r²SCAN gives tetragonal intermetallic Y2MgFe2 (P4/mbm) a formation energy of 0.06 eV/atom.

PBEsol gives tetragonal silver copper titanium selenide (Ag2Cu2TiSe4) (I-42m) a static εr of 10.7.

r²SCAN+rVV10 predicts that Cs2Sm2USe6 (C2/m) has a formation energy of -1.90 eV/atom.

HSE06 gives rhombohedral PaHSeI (R3m) a maximum absolute site-projected moment within Pa spheres of 0.79 μ_B.

r²SCAN gives tetragonal scandium indium aluminum nitride (Sc2InAl2N5) (I4mm) a directionally averaged hole effective mass (harmonic mean) of 0.559 m₀.

r²SCAN+rVV10 predicts that Bi8Se3 (R-3m) has an atomic volume of 32.4 Å³ per atom.

HSE06 gives rhombohedral Sb2GaP3 (R3) a lowest ω_opt(Γ) (< 0 if imaginary) of -122.3 cm^-1.

HSE06 gives monoclinic MgZnGe2As4 (Pc) a formation energy of -0.28 eV/atom.

r²SCAN+rVV10 predicts that Cd2Ge2Sb3P (C2) has a formation energy of -0.01 eV/atom.

r²SCAN and r²SCAN+rVV10 predicts that orthorhombic CaCl2·2H2O (Pbcn) has a static εr of 5.9.

r²SCAN predicts that tetragonal intermetallic TiPd2Zn3 (P4mm) has a n(Ti 3d) per atom summed over filled states of 3.0, a titanium 3d band centre (filled states only, Fermi level at zero) of -1.89 eV, a n(Pd 4d) per atom summed over filled states of 9.5, a palladium 4d band centre (filled states only, Fermi level at zero) of -3.56 eV, a n(Zn 3d) per atom summed over filled states of 10 and a zinc 3d band centre (filled states only, Fermi level at zero) of -7.56 eV.

r²SCAN gives hexagonal intermetallic MgZrCu (P-62m) a formation energy of -0.05 eV/atom.

HSE06 predicts that Cr8N (Fm-3m) has a lowest ω_opt(Γ) (< 0 if imaginary) of -72.80 cm^-1.

r²SCAN predicts that tetragonal intermetallic CaZn2GaAl (I-4m2) has a Ca 3d projected DOS at the Fermi level (states/eV per Ca atom) of 0.37, a Zn 3d projected DOS at the Fermi level (states/eV per Zn atom) of 0.010, a Ga 4s projected DOS at the Fermi level (states/eV per Ga atom) of 0.035, a Ga 4p projected DOS at the Fermi level (states/eV per Ga atom) of 0.41 and an Al 3p projected DOS at the Fermi level (states/eV per Al atom) of 0.36.

r²SCAN+rVV10 gives a neutral P vacancy (8-fold site) in Rb3KCu2P2 (Pm) (32-atom cell, from the pure elements) (remark: doubtful: it includes the strain energy of another functional's geometry) a formation enthalpy of 3.94 eV.

HSE06 predicts that Al on Hf's site next to Ba on Hf's site in monoclinic HfO2 (P21/c) (remark: the host may rearrange around Al_Hf–Ba_Hf(-1)) has a metastable ε(-/2-) − Ev of 2.31 eV and a metastable Ec − ε(-/2-) of 3.37 eV.

r²SCAN predicts that orthorhombic intermetallic MgCoNi (Cmcm) has a maximum local magnetic moment of 1.84 μ_B, a saturation magnetization of 0.62 T, an unsigned degree of spin polarisation at EF of 45 % and a FM stabilisation energy against the most favourable competing order of 11 meV per magnetic atom.

r²SCAN gives triclinic RhSi4P4 (P1) a product of resistivity and electron mean free path along the least favourable axis of 30.4 ×10⁻¹⁶ Ω m².

r²SCAN+rVV10 gives cubic silver cadmium phosphide (AgCd4P11) (F-43m) a density of 4.25 g cm⁻³, an E_hull (compound itself excluded from the hull) of 138 meV/atom and an atomisation energy per atom of 2.99 eV/atom.

r²SCAN+rVV10 predicts that RaSnS3 (Pnma) has an E_hull of 5 meV/atom, an atomisation energy per atom of 4.19 eV/atom, a density of 5.71 g cm⁻³ and a DFT+SOC formation energy of -1.310 eV/atom.

r²SCAN+rVV10 gives monoclinic Cu(O2)F3 (P2/m) a shear modulus of elasticity of 22.5 GPa, a Young's modulus of 56.6 GPa, a ν of 0.25, a density of 3.51 g cm⁻³, a bulk modulus under hydrostatic loading of 25.0 GPa and a universal elastic anisotropy (AU) of 6.5.

r²SCAN gives orthorhombic lithium chromium tin sulfide (LiCrSnS4) (Imma) (absolute temperature 600 K) a force from third-order IFCs as % of that from second-order IFCs at classical thermal displacements of 25, a four-phonon scattering as a percentage of all scattering of heat-carrying phonons of 9 and a percentage contribution of tunneling to thermal conductivity of 6.

PBEsol gives rhombohedral scandium oxide (Sc2O3) (R-3) (keeping the In2O3 lattice) a lowest ω_opt(Γ) (< 0 if imaginary) of 142.1 cm^-1, a one-third of the trace of the high-frequency dielectric tensor of 4.535, a polarization-averaged long-wavelength refractive index of 2.130 and a refractive index difference ne − no of -0.131. In the lab, unstrained Sc2O3 (Ia-3) shows an electronic permittivity of 3.96 (square of refractive index) and a refractive index of 1.91.

r²SCAN predicts that orthorhombic barium rhodium oxide (Ba6Rh5O16) (Cmce) has a n(Ba 5p) per atom summed over filled states of 5.9, a barium 5p band centre (filled states only, Fermi level at zero) of -11.79 eV, a n(Rh 4d) per atom summed over filled states of 7.0, a rhodium 4d band centre (filled states only, Fermi level at zero) of -3.82 eV, a n(O 2p) per atom summed over filled states of 5.0 and an oxygen 2p band centre (filled states only, Fermi level at zero) of -3.37 eV.

r²SCAN predicts that hexagonal magnesium palladium arsenide (MgPd6As4) (P-6m2) has a R(450 nm) of 43 %, a R(550 nm) of 51 %, a R(633 nm) of 55 % and a R(650 nm) of 56 %.

PBEsol gives Mo2CoPtAl8 (R3) (-3% biaxial strain in the (10-10) plane) an atomic volume of 14.1 Å³ per atom.

PBEsol gives Cd2Zn5S5Te2 (R3m) an atomic volume of 23.2 Å³ per atom.

r²SCAN+rVV10 predicts that alpha-iodic acid has a density of 4.89 g cm⁻³, an E_hull (compound itself excluded from the hull) of -1 meV/atom and an atomisation energy per atom of 3.00 eV/atom. In the lab, it shows a density of 4.629 g/cm³ (273 K).

GW (G₀W₀@r²SCAN) predicts that FeO4 (C2/c) (at 1.5 GPa) has a theoretical minimum direct band gap of 2.807 eV and a median optical excitation energy of 5.069 eV.

PBEsol gives hexagonal vanadium manganese gallium carbide (VMnGaC) (P-6m2) a formation energy of -0.36 eV/atom.

r²SCAN predicts that rhombohedral Zr3TaC2N2 (R-3m) has a logarithmic average phonon frequency ω_log in r2SCAN of 30.1 meV, an intrinsic London penetration depth calculated with r²SCAN of 38 nm, a coherence length ξ of the defect-free superconductor calculated with the r2SCAN functional of 82 nm, a relative spread of the superconducting gap Δk across the Fermi surface in r2SCAN of 41 % and a r2SCAN-calculated λ × mean-squared phonon energy of 1208 meV².

PET-OMat-S (machine-learned potential) gives cubic nickel indium nitride (Ni6In2N) (Fm-3m) (remark: without LO-TO splitting) a maximum zone-center phonon frequency (no LO-TO splitting) of 532 cm^-1.